Calculations on AgScSe<sub>2</sub> (space group P3m1) with PET-MAD-S 1.6 (machine-learned potential) yield a conventional cell volume (4 atoms) of 95.48 Å³. Calculations on potassium tin trichloride (space group P2<sub>1</sub>/m) with r2SCAN+rVV10 yield a conventional cell volume of 296.9 Å³ and a number of atoms in the cell of 10. Calculations on InAgCu<sub>2</sub> (space group P-3m1) with GGA-PBEsol yield a conventional cell volume (4 atoms) of 62.66 Å³. Calculations on Ti<sub>3</sub>SiO<sub>8</sub> (space group C2/m) with r²SCAN yield a conventional cell volume of 234.0 Å³ and a number of atoms in the cell of 24.